Computed values

compound	space group	method	result
FeSi$_2$	P4/mmm	r2SCAN+rVV10	cell volume V 36.51 Å³; number of formula units Z 1; volume per atom 12.17 Å³
cubic double perovskite AlO$_6$Sr$_2$Ta	-	DFT-LDA	cell volume 459.1 Å³; number of formula units Z 4
CsAg2BS3	Pmmn	r²SCAN	unit cell volume 344.1 Å³; number of formula units Z 2
FeGa$_3$O$_6$	C2/c	r2SCAN+rVV10	volume of the unit cell 423.6 Å³; number of formula units Z 4; volume per atom 10.59 Å³